PET-MAD-S 1.6 (machine-learned potential) run on In3BP4 [Imm2], -1.2% biaxial strain in the (001) plane finished: average volume per atom = 22.6 Å³ per atom
r2SCAN+rVV10 run on Al₂SnSe₄ [Cccm] finished: E_hull = 27 meV/atom, atomization energy per atom = 3.94 eV atom⁻¹, crystallographic density Dx = 4.56 g/cm^3, ΔHf (incl. SOC) = -0.821 eV atom⁻¹
r²SCAN run on YSc2Ni4Ge4 [Immm] finished: volume-normalized absorption cross section of a small nanosphere in water (400–700 nm) = 13 μm²/μm³, volume-normalized absorption cross section of a small nanosphere in water (700–1350 nm) = 4.3 μm²/μm³
r²SCAN run on YRhAl₄ [Cmcm] finished: real part of the dielectric function at 633 nm = -4.0, imaginary part of the dielectric function at 633 nm = 23
r2SCAN+U run on In₀.₂₅Fe₀.₇₅PO₄ [Cmcm], random substitutional alloy finished: average sphere-integrated spin moment magnitude per Fe atom = 3.99 Bohr magnetons
r2SCAN+rVV10 run on amorphous (TiO₂)₀.₅₇(ZrO₂)₀.₂₃(PbO)₀.₂ (remark: a learned potential made the glass) finished: average BEC of O = -2.63 e, average BEC of Pb = 3.33 e, average BEC of Ti = 4.98 e, average BEC of Zr = 5.46 e
r²SCAN run on SrGaF₆ [R3̄m] (remark: elastically unstable) finished: crystallographic density Dx = 4.46 g/cm^3
PBEsol run on SrAuSi [P6₃/mmc], neutral silicon-site vacancy, supercell of 24 atoms finished: DOS within ~0.4 eV of EF = 0.543 states/eV per atom
DD-RSH-CAM run on ZrP₂S₆ [P4₂/m], chlorine-on-sulfur substitution, Wyck. 8k, x/a = 0.21, y/b = 0.31, z/c = 0.18 finished: transition level (+/-) above Ev = 1.97 eV, transition level (+/-) below Ec = 1.07 eV
r2SCAN+SOC run on monoclinic gallia finished: spin-orbit-induced spin splitting in the valence band = 0.00 meV, spin-splitting parameter α of the valence band = 0.00 eV Å, conduction-band spin splitting Δc = 0.00 meV, conduction band spin splitting parameter αc = 0.00 eV Å
r2SCAN+rVV10 run on Ru₂Pd₃Sb₅ [P1̄] finished: enthalpy of formation = -0.34 eV atom⁻¹
r2SCAN+U run on CuNi₃O₄ [Cmmm], at a temperature of 600 K finished: lattice contribution to the thermal conductivity along a within one grain of size 100 nm = 5.6 W/m-K, single-grain lattice thermal conductivity κl (b axis, 100 nm grain) = 3.3 W/m-K, c-axis lattice thermal conductivity of a single 100 nm grain = 6.6 W/m-K
r²SCAN run on VAu₂N [Pm] finished: site magnetic moment (max.) = 0.66 Bohr magnetons, Js = 0.00 T, Fermi-level spin polarization magnitude = 0.00 %, energy of the lowest non-ferromagnetic order relative to the ferromagnetic state = -19 meV per magnetic atom
r²SCAN run on amorphous Ca₇₀Mg₂₀La₁₀ (at.%) (remark: a learned potential made the glass; this method failed its lab check) finished: total thermal conductivity at 100 K = 2.51 W/m-K, total thermal conductivity at 150 K = 3.65 W/m-K, total thermal conductivity at 200 K = 4.78 W/m-K, total thermal conductivity at 250 K = 5.90 W/m-K, total thermal conductivity at 400 K = 9.23 W/m-K, total thermal conductivity at 500 K = 11.4 W/m-K
r2SCAN+U run on MgFeCrO₄ [Imma] finished: crystallographic density Dx = 4.39 g/cm^3, energy relative to the most stable decomposition products = 21 meV/atom
r2SCAN+rVV10 run on amorphous (HfO₂)₀.₇(ZnO)₀.₃ (remark: a learned potential made the glass) finished: minimum thermal conductivity κ_min at 300 K from the Cahill model = 0.90 W/m-K, Cahill minimum lattice thermal conductivity κ_min at high temperature = 0.99 W/m-K, longitudinal elastic wave speed = 4.70 km s⁻¹, transverse speed of sound = 2.38 km s⁻¹
r²SCAN run on MgRuGe [P4/nmm] finished: color coordinate L* = 77, CIELAB a* = 1, CIELAB b* (+ yellow, − blue) = 10, CIELAB chroma = 10
r2SCAN+D3(BJ) run on ZrTaSeTe3 [P3m1], +0.5% biaxial strain in the (0001) plane finished: DOS within ~0.2 eV of EF = 0.476 states/eV per atom, E_strain = 0.519 meV/atom, avg. in-plane stress (+ = tension) = 0.543 GPa
PBEsol run on GaAl7As4Sb4 [R3m], neutral Ga-on-Sb antisite (site 1 of 4), 48-atom cell, from the pure elements (remark: doubtful) finished: defect formation enthalpy ΔHf = 1.61 eV
r²SCAN run on Sc₄Ru₂CuIn [R3̄m] finished: Sc 3d projected DOS at the Fermi level (states/eV per Sc atom) = 0.50, Ru 4d projected DOS at the Fermi level (states/eV per Ru atom) = 0.37, Cu 3d projected DOS at the Fermi level (states/eV per Cu atom) = 0.19, In 5s projected DOS at the Fermi level (states/eV per In atom) = 0.055, In 5p projected DOS at the Fermi level (states/eV per In atom) = 0.57
r²SCAN run on HfNb2C2 [R-3m] finished: minimum plasma frequency over all directions = 3.54 eV, maximum plasma frequency over all directions = 3.94 eV, plasma frequency ωp along a = 3.94 eV, b-axis plasma frequency = 3.94 eV, ħω_p,c = 3.54 eV, Fermi velocity (RMS average) = 5.90 10⁵ m/s
r²SCAN run on Mg₂FeRh₄Ge [P4/mmm] finished: net magnetization = 0.57 μB/atom
AM05 run on LaAsS [Pnma], neutral lanthanum-site vacancy, 48-atom simulation cell, with respect to the elemental phases (remark: doubtful: it includes the strain energy of another functional's geometry) finished: defect formation enthalpy ΔHf = 7.51 eV
r2SCAN shifted to the HSE06 gap run on Sr₃Sm₂PuN₆ [C2/m] (remark: 4f levels left out) finished: theoretical absorption onset energy minus bandgap = 0.32 eV, direct absorption onset at α = 10 μm⁻¹ = 1.77 eV, α_direct at λ = 589 nm = 5.5 per μm, ideal solar cell efficiency for a 0.5 μm thick absorber with direct absorption only = 22.4 %
r²SCAN run on La₂Mn₂O₃Se₂ [I4/mmm], neutral lanthanum-site vacancy, La-rich chemical potentials finished: defect formation enthalpy ΔHf = 8.43 eV
r2SCAN with HSE06 band edges run on sillenite Bi₁₂TiO₂₀, lead-on-bismuth substitution, at the defect's most favorable μ limit finished: energy of formation for net charge 0 with the electron chemical potential at the VBM = 1.20 eV, energy of formation for net charge -1 with the electron chemical potential at the VBM = 2.04 eV
r²SCAN run on BaSi2-type barium digermanide, at a temperature of 600 K finished: median mean free path of heat carriers = 9.6 nm, median vg (heat carriers) = 1.7 km s⁻¹, median phonon scattering time for heat-carrying modes = 5.3 ps
HSE06+D3(BJ) run on tetragonal germanium(IV) sulfide [I4̄2d] finished: theoretical smallest valence-to-conduction band gap at the same k-point = 3.931 eV
r²SCAN run on ZrNi₈Au₃ [R3m] finished: ρλ along the worst axis = 29.7 ×10⁻¹⁶ Ω m², spin polarization of the current = 0.0 %
r²SCAN run on Ni₆RhPd [P4/mmm] (remark: metallic, and in good metals electrons carry most of the heat) finished: K/μ = 2.13, longitudinal sound velocity vL = 5.88 km s⁻¹, shear-wave speed cs = 3.16 km s⁻¹, average sound speed v_avg = 3.52 km s⁻¹, θD = 463 K, lower limit of lattice thermal conductivity = 1.3 W/m-K
HSE06 run on Ruddlesden-Popper barium orthostannate [I4/mmm], neutral oxygen-site vacancy, O-rich chemical potentials finished: defect formation enthalpy ΔHf = 4.58 eV
mBEEF run on Rh₇Ga [Fm3̄m] finished: DOS within ~0.2 eV of EF = 0.943 states/eV per atom